First-principles data

1T-titanium ditelluride in P-3m1 by AM05 → total spin moment 0.00 μB/formula unit
V4Se5S3 in Cm by PBEsol+SOC (remark: another spin order may be lower) → magnetic moment 3.12 μB/formula unit
Mg2TiVN4 in R-3m by DFT-r2SCAN (remark: the magnetic order is undecided) → magnetic moment 0.00 μB/formula unit
PtAlGe in F-43m by DFT-r2SCAN → net moment 0.00 μB/formula unit
hexagonal HoH3O3 by DFT-PBEsol (remark: other calculations of this phase find no net moment) → magnetic moment 4.00 μB per formula unit
LuBiTa2O8 in C2 by DFT-r2SCAN → net moment 0.00 μB per formula unit
CdZn15Ta8N24 in P1 by r2SCANh → total magnetic moment 0.00 μB per formula unit
Pd11Ag24I in Cm by DFT-r2SCAN → net magnetic moment per formula unit 0.00 μB